Computed values

RhSbSe4 (C2/m), sheet, 2 layers by DFT (r2SCAN) => conduction band minimum below the vacuum level 4.87 eV
(31-1)-oriented monoclinic Ca2Mn3O8 surface (C2/m), terminated by 2 O, with Mn beneath, from the bulk band edges by r2SCAN+U => conduction band minimum below the vacuum level 4.39 eV
BiSb3Te6 (R3m), (0001) surface, ending in Te over Sb, Te, Sb, Te, Te and Bi, from the bulk band edges by r2SCAN+rVV10 => conduction band minimum below the vacuum level 4.44 eV
Ca2VO4 (Pbam), (010) surface, ending in CaO over O, from the bulk band edges by r2SCAN+U => conduction band minimum below the vacuum level 1.77 eV
(111)-oriented orthorhombic Cu2CdSiTe2Se2 surface (Fmm2), terminated by a half-occupied layer of Cd, with Te beneath, from the bulk band edges by r2SCAN+rVV10 => conduction band minimum below the vacuum level 3.87 eV
LaSiO3F (P-62c), (10-10) surface, ending in 2 O over 2 La, from the bulk band edges by hybrid DFT (HSE06) => conduction band minimum below the vacuum level -0.40 eV
SrNi2F6 (P-31m), (11-20) surface, ending in 2 F over F, from the bulk band edges by hybrid DFT (HSE06) => conduction band minimum below the vacuum level 2.16 eV
(100)-oriented orthorhombic NaNiF3 surface (Pnma), terminated by 2 F, with Na beneath, from the bulk band edges by r2SCAN+U => conduction band minimum below the vacuum level 2.80 eV
(110)-oriented triclinic SrGe2O5 surface (P-1), terminated by 2 O, with O beneath, from the bulk band edges by DFT (r2SCAN) => conduction band minimum below the vacuum level 3.71 eV
(10-12)-oriented trigonal CaZn2Sb2 surface (P-3m1), Sb-terminated, with Zn beneath, from the bulk band edges by r2SCAN+rVV10 => conduction band minimum below the vacuum level 4.14 eV
(11-20)-oriented rhombohedral Y6WO12 surface (R-3), Y-terminated, with O beneath, from the bulk band edges by DFT (r2SCAN) => conduction band minimum below the vacuum level 0.83 eV
(010)-oriented orthorhombic Cd2ZnSe3 surface (Imm2), CdSe-terminated, with ZnSe beneath, from the bulk band edges by r2SCAN+rVV10 => conduction band minimum below the vacuum level 4.77 eV
AgAlTeSe (Cc), (010) surface, ending in AgTe over AlSe, from the bulk band edges by r2SCAN+rVV10 => conduction band minimum below the vacuum level 3.93 eV
InAlSe3, sheet by v2-sregTM (remark: doubtful) => conduction band minimum below the vacuum level 5.01 eV
(101)-oriented triclinic CoC8O4F4·4H2O surface (P-1), terminated by H (out of OH), with O (out of OH) and H beneath, from the bulk band edges by hybrid DFT (HSE06) => conduction band minimum below the vacuum level 2.47 eV
triclinic CuV2F12 (P-1), 2D form, 2 monolayers by r2SCAN+D3(BJ)-ATM => conduction band minimum below the vacuum level 7.06 eV
(101)-oriented orthorhombic Sr2Sn surface (Pnma), Sn-terminated, with Sr beneath, from the bulk band edges by DFT (r2SCAN) => conduction band minimum below the vacuum level 2.51 eV
Mg2Zn3Se5 (I-4m2), (100) surface, 4.1 Å film by hybrid DFT (HSE06) => conduction band minimum below the vacuum level 3.11 eV
(100)-oriented monoclinic CdSbS2Br surface (C2/m), Sb-terminated, with S beneath, from the bulk band edges by hybrid DFT (HSE06) => conduction band minimum below the vacuum level 3.58 eV
(001)-oriented orthorhombic inverse perovskite Sr3SiO surface, thickness t = 7.0 Å by DFT-PBEsol => conduction band minimum below the vacuum level 1.80 eV
(20-3)-oriented triclinic PtSi3P2 surface (P1), PtSi2P-terminated, with SiP beneath, from the bulk band edges by hybrid DFT (HSE06) => conduction band minimum below the vacuum level 4.28 eV
hexagonal In2SeS (P6_3mc), 2D form, layer count 1 by r2SCAN+D3(BJ) (remark: doubtful) => conduction band minimum below the vacuum level 4.38 eV
(110)-oriented monoclinic BiRuO4 surface (C2/c), O-terminated, with Bi beneath, from the bulk band edges by DFT (r2SCAN) => conduction band minimum below the vacuum level 5.12 eV
ScAgP2Se6, 2D form by HISS => conduction band minimum below the vacuum level 3.59 eV
(110)-oriented chalcopyrite CdSnSb2 surface, thickness t = 4.6 Å by DFT-PBEsol => conduction band minimum below the vacuum level 4.26 eV
ZrTeS4, Te-site Nb in a sheet, substitution level 1/6 by DFT (r2SCAN) => conduction band minimum below the vacuum level 5.16 eV
LiZn(SO4)F (Pnma), (001) surface, ending in 2 O over Zn, from the bulk band edges by DFT (r2SCAN) => conduction band minimum below the vacuum level 2.36 eV
(010)-oriented monoclinic CsUO2(SeO3)Cl surface (P2_1/c), Cl-terminated, with O, O, USe, 2 O and O beneath, from the bulk band edges by DFT (r2SCAN) => conduction band minimum below the vacuum level 6.31 eV
(100)-oriented orthorhombic Y2Mo3O12 surface (Pbcn), O-terminated, with O and MoO beneath, from the bulk band edges by hybrid DFT (HSE06) => conduction band minimum below the vacuum level 3.70 eV
ScSb3Se4Te2, 2D form by LAK (remark: doubtful) => conduction band minimum below the vacuum level 4.58 eV
ZnPSeS2, neutral Se antisite on the S site in a sheet, supercell of 30 atoms by DFT-PBEsol => conduction band minimum below the vacuum level 3.81 eV
(10-1)-oriented monoclinic TcSbO2F8 surface (P2_1/c), terminated by O (out of OF2), with O, F (out of OF2), Tc (out of TcF), 2 F, F, 2 F, F (out of TcF), OF (out of OF2), Sb, O, Sb, 2 F (out of OF2) and TcF beneath, from the bulk band edges by r2SCAN+rVV10 => conduction band minimum below the vacuum level 5.65 eV